Computed values

compound & space group & system & method & remark & result \\
\hline
La$_{2}$Au$_{4}$ZnCd$_{3}$ & C222 & - & WC & doubtful: it includes the strain energy of another functional's geometry & heat of formation -0.51 eV atom⁻¹ \\
V$_{4}$O$_{3}$F$_{9}$ & P1 & - & r2SCAN+U & - & elastic stiffness C24 -11.0 GPa; elastic stiffness C25 1.2 GPa; elastic stiffness C26 2.9 GPa; elastic stiffness C34 3.4 GPa; elastic stiffness C35 2.9 GPa; elastic stiffness C36 1.1 GPa \\
Zr$_{2}$Fe$_{3}$Ni$_{4}$ & C2/m & - & r2SCAN with spin–orbit coupling & - & spin-only saturation magnetization μ₀M_s 0.76 T \\
Ti$_{5}$TaC$_{3}$ & C2/m & - & DFT (r2SCAN) & - & Ti 3d electron count per atom (filled states) 2.8; occupied Ti 3d band center relative to the Fermi level -1.90 eV; Ta 5d electron count per atom (filled states) 3.9; occupied Ta 5d band center relative to the Fermi level -2.49 eV; C 2p electron count per atom (filled states) 3.4; occupied C 2p band center relative to the Fermi level -3.56 eV \\
TiSiO$_{4}$ & F$\bar{4}$3m & interstitial Si & r2SCAN with HSE06 band edges & further charges may be stable & (+2/+1) thermodynamic transition level above the valence band edge 2.37 eV; (+2/+1) thermodynamic transition level below the conduction band edge 3.49 eV; (+1/0) thermodynamic transition level above the valence band edge 4.40 eV; (+1/0) thermodynamic transition level below the conduction band edge 1.45 eV \\
Rb$_{3}$Cu$_{2}$MnBr$_{8}$ & P$\bar{3}$m1 & - & r2SCAN+U+rVV10 & - & Cu 3d PDOS at E$_{F}$ (states/eV/Cu atom) 1.15; Mn 3d PDOS at E$_{F}$ (states/eV/Mn atom) 0.16; Br 4p PDOS at E$_{F}$ (states/eV/Br atom) 0.24 \\
Co2Ag3Cu & P3m1 & (11-20) surface, 5.4 Å film & hybrid DFT (HSE06) & - & net magnetization 0.68 Bohr magnetons per atom \\
Na$_{5}$Nd$_{4}$Si$_{4}$O$_{16}$F & I$\bar{4}$ & Nd-site Zr & r2SCAN with HSE06 band edges & further charges may be stable; 4f levels left out & (+1/0) thermodynamic transition level above the valence band edge 5.30 eV; (+1/0) thermodynamic transition level below the conduction band edge 1.02 eV \\
(100) Ba$_{2}$Cu(PO$_{4}$)$_{2}$ surface & C2/m & top layer half a plane of Cu, then O & DFT (r2SCAN) & - & local magnetic moment of the topmost Cu atoms 0.60 Bohr magnetons \\
Y$_{3}$Ru$_{2}$Ga$_{4}$ & C2/m & - & DFT (r2SCAN) & - & d$_{NN}$(Ru–Ga) 2.44 angstrom; d$_{NN}$(Y–Ru) 3.01 angstrom; d$_{NN}$(Y–Ga) 3.03 angstrom \\
MgGeN$_{2}$ & I$\bar{4}$2d & interstitial N & hybrid DFT (HSE06) & - & (+2/+1) thermodynamic transition level above the valence band edge 0.73 eV; (+2/+1) thermodynamic transition level below the conduction band edge 3.22 eV; (+1/0) thermodynamic transition level above the valence band edge 1.67 eV; (+1/0) thermodynamic transition level below the conduction band edge 2.29 eV; (0/-1) thermodynamic transition level above the valence band edge 2.76 eV; (0/-1) thermodynamic transition level below the conduction band edge 1.20 eV \\
PdAg3 & P63/mmc & (0001) surface, 11.6 Å film & r2SCAN+D3(BJ) & doubtful & N(E) within ~0.2 eV of E$_{F}$ 0.271 states/eV per atom \\